Cr₄Co₂CAs in No. 164, at the lattice parameters of Cr₄Zn₂CAs / PBEsol+DMFT / electronic specific-heat coefficient γ: 52.688 mJ/(mol K²)